formula; space group; method; result
BaSrNi4; Immm, #71; HISS; "cell volume 246.6 Å³; number of atoms in the cell 12; volume per atom 20.55 Å³"
Rb5CuBiSb; R3m; r2SCAN; "cell volume (hexagonal axes) 984.8 Å³; number of atoms in the cell 24"
Tl2CoBr2F2; C2/m, #12; r²SCAN+U+rVV10; "cell volume 321.2 Å³; number of formula units Z 2; volume per atom 22.94 Å³"
YPtSi; Pnma, #62; r2SCAN; "cell volume 223.6 Å³; number of formula units Z 4"
In4GaAlN6; P3m1, #156; PBEsol; "cell volume 167.1 Å³; number of atoms in the cell 12; volume per atom 13.93 Å³"
Ra3GaN3; Pnma, #62; r2SCAN; "cell volume 702.8 Å³; number of formula units Z 4"
AgCu2VTe4; P-42m; r²SCAN+rVV10; "cell volume 215.6 Å³; number of atoms in the cell 8"
Cs2ClBr; P4/mmm; PET-MAD-S 1.6 (machine-learned potential); cell volume (4 atoms) 151.2 Å³
IrI2Br2; P-1; r²SCAN+rVV10; "cell volume 2276 Å³; number of atoms in the cell 70; volume per atom 32.51 Å³"
Sr3Au2Zn2P4; P-3m1, #164; r2SCAN; "cell volume 243.8 Å³; number of atoms in the cell 11"
Ag2HgSnSe3S; Cm, #8; r²SCAN+rVV10; cell volume (Z = 2) 426.1 Å³
LiCuSb; P63mc; PBE+D3(BJ); "cell volume 104.3 Å³; number of formula units Z 2"
Rb2SiTe3; P-1, #2; r²SCAN+rVV10; "cell volume 480.4 Å³; number of formula units Z 2"
AgNbS2; R3m, #160; r²SCAN+rVV10; "cell volume (hexagonal axes, Z = 6) 443.5 Å³; volume per atom 18.48 Å³"
Li3AlCu12; Im-3m, #229; r2SCAN; "cell volume 375.0 Å³; number of formula units Z 2"
CaMg2Ga2N4; Cm, #8; r²SCAN+SOC; "cell volume 224.7 Å³; number of atoms in the cell 18; volume per atom 12.48 Å³"